First-principles data

trigonal BaK2MnO8V2 (P-3m1) | r²SCAN+U | number of 3d electrons per vanadium atom in filled states 3.0 | normalized first moment of the occupied V 3d projected density of states about the VBM -3.81 eV | number of 2p electrons per oxygen atom in filled states 5.0 | normalized first moment of the occupied O 2p projected density of states about the VBM -2.82 eV
orthorhombic GaHf4Zn3 (Pmm2) | DFT (r2SCAN) | number of 4p electrons per gallium atom in filled states 2.7 | mean energy of the filled gallium 4p states measured from the Fermi level -2.78 eV